Calculated properties

Calculations on YCo$_{3}$B$_{2}$ in P6/mmm, #191 with r2SCAN yield a field gradient Vzz (Y) of 15.8 ×10²¹ V/m², a field gradient's asymmetry (Y) of 0.00, a field gradient Vzz (Co) of 3.92 ×10²¹ V/m², a field gradient's asymmetry (Co) of 0.87, a quadrupole coupling size (Co) of 39.8 MHz and a highest NQR line (Co) of 7.83 MHz.
With r²SCAN+U, we obtain for Ruddlesden-Popper Sr$_{2}$MnO$_{4}$ a field gradient Vzz (Sr) of -1.28 ×10²¹ V/m², a field gradient's asymmetry (Sr) of 0.01, a quadrupole coupling size (Sr) of 9.42 MHz, a highest NQR line (Sr) of 1.57 MHz, a field gradient Vzz (Mn) of -3.67 ×10²¹ V/m² and a field gradient's asymmetry (Mn) of 0.00.